DFT results

DFT (r2SCAN) gives Ni₂Co₂V₄Si₃Ge [Fmm2, No. 42] (remark: another spin order may be lower) a net moment of 1.99 μB/formula unit. optB86b-vdW gives Cd(NH2)I [Pmma] a magnetic moment of 0.00 μB per formula unit. DFT (PBEsol) predicts that CoPdFe₂Mn₂ [P2/m, No. 10] (remark: doubtful) has a magnetic moment of 0.49 μB per formula unit. AM05 predicts that Co₆TaZrSc₄ [I4/mmm, No. 139] (remark: another spin order may be lower) has a magnetic moment of 2.42 μB/formula unit. DFT (r2SCAN) gives Cu₄U₃P₄N₂ [I4/mmm, No. 139] (remark: the magnetic order is undecided) a net moment per formula unit of 4.62 μB. r2SCAN+rVV10 gives AlNi₂Pt₆ [C2/m, No. 12] a total magnetic moment per formula unit of 2.56 μB. r2SCAN+D4 gives NiLa₃ [Pnma, No. 62] a net magnetic moment of 0.00 μB/formula unit. r2SCAN+rVV10 predicts that LaSrRbI₆ [P312, No. 149] has a total magnetic moment per formula unit of 0.00 μB. DFT (r2SCAN) predicts that Co₄Fe₃ [I4/mmm, No. 139] has a total magnetic moment per formula unit of 15.99 μB. r2SCAN+U gives Al₆Ni₂O₁₁ [P3̄, No. 147] a magnetic moment of 0.00 μB per formula unit. r2SCAN+rVV10 gives YB₃O₆ [Pbcn, No. 60] a total spin moment of 0.00 μB per formula unit. rev-vdW-DF2 gives NbZrTe₄ [C2/m, No. 12] a net magnetic moment of 0.00 μB/formula unit. rev-vdW-DF2 predicts that Pt₂PdV [P4/mmm, No. 123] has a magnetic moment per formula unit of 1.20 μB. DFT (r2SCAN) gives Sc3FeSi3 [C2/m] a total spin moment of 0.00 μB per formula unit. DFT (r2SCAN) predicts that RuFe₂LaSr₂O₉ [P3̄m1, No. 164] (remark: another spin order may be lower) has a magnetic moment of 11.23 μB per formula unit. DFT (r2SCAN) predicts that PtRuV₂ [Cmmm, No. 65] has a magnetic moment of 0.00 μB/formula unit. BEEF-vdW predicts that L21 GaVNi₂ has a total magnetic moment of 0.00 μB per formula unit. LAK gives Pd₆MnTi [P4/mmm, No. 123] (remark: other calculations of this phase find no net moment) a net magnetic moment of 4.60 μB per formula unit. DFT (r2SCAN) gives Ga₂Ir₂NiMnTi₂ [P4̄m2, No. 115] a magnetic moment of 2.6 μB per formula unit. r2SCAN+rVV10 predicts that CrSb₂Se₄ [C2/m, No. 12] has a total magnetic moment of 4.00 μB per formula unit. r2SCAN+SOC predicts that VMg₃O₄ [Cmmm, No. 65] (remark: not the ground state) has a magnetic moment of 3.00 μB per formula unit. HSE06+D3(BJ) predicts that PdCuBr6 [C2/m] (remark: other calculations of this phase find no net moment) has a total magnetic moment per formula unit of 1.00 μB. DFT (r2SCAN) gives Ba4Pd6Sb17 [I-43m] a total magnetic moment of 0.00 μB/formula unit. r2SCAN+U predicts that CoCuYBaO₅ [P4mm, No. 99] has a total spin moment of 0.00 μB per formula unit. HSEsol gives HgLi₂S₂ [P4̄m2, No. 115] a net moment per formula unit of 0.00 μB. DFT (r2SCAN) predicts that BaCl₂O₄ [C2/m, No. 12] has a magnetic moment per formula unit of 0.00 μB. BEEF-vdW predicts that V2OF5 [C2] has a total spin moment of 3.00 μB/formula unit. BEEF-vdW predicts that Ga₂ZnTi [P4/mmm, No. 123] has a magnetic moment per formula unit of 0.00 μB. DFT (r2SCAN) predicts that BeCaB₂O₅ [P2₁/c, No. 14] has a total magnetic moment of 0.00 μB per formula unit. optB86b-vdW predicts that Cu₄K₃RbSe₄ [P3̄m1, No. 164] has a total spin moment of 0.00 μB per formula unit. DFT (r2SCAN) predicts that SrNa₄SI₄ [I4/mmm, No. 139] has a net magnetic moment of 0.00 μB per formula unit. r2SCAN+rVV10 predicts that Zn₃La₃As₃N₂ [P2₁/m, No. 11] has a net moment per formula unit of 0.00 μB.